First-principles data

r²SCAN+rVV10 shifted to the HSE06 gap gives Pb<sub>3</sub>Na<sub>2</sub>Cl<sub>8</sub> in C2/m, monoclinic a static index of refraction (electronic only) of 1.90, an electronic part of the relative permittivity (ε<sub>el</sub>) of 3.61, a n(589 nm) of 1.96, a static electronic birefringence of 0.016, a birefringence at 589 nm of 0.018 and an Abbe value of 23.

r²SCAN shifted to the HSE06 gap gives monoclinic CuF<sub>2</sub> in P2<sub>1</sub>/c, monoclinic a static index of refraction (electronic only) of 1.62, an electronic part of the relative permittivity (ε<sub>el</sub>) of 2.62, a n(589 nm) of 1.64, a static electronic birefringence of 0.115, a birefringence at 589 nm of 0.125 and an Abbe value of 32.

r²SCAN shifted to the HSE06 gap predicts that Cs<sub>3</sub>B<sub>12</sub>H<sub>12</sub>At in R-3m, rhombohedral has a static index of refraction (electronic only) of 1.78, an electronic part of the relative permittivity (ε<sub>el</sub>) of 3.18, a n(589 nm) of 1.82, a static electronic birefringence of 0.007, a birefringence at 589 nm of 0.009 and an Abbe value of 35.

r²SCAN shifted to the HSE06 gap predicts that Pr<sub>2</sub>NCl<sub>3</sub> in Ibam, orthorhombic has a static index of refraction (electronic only) of 2.04, an electronic part of the relative permittivity (ε<sub>el</sub>) of 4.15, a n(589 nm) of 2.10, a static electronic birefringence of 0.051, a birefringence at 589 nm of 0.061 and an Abbe value of 25.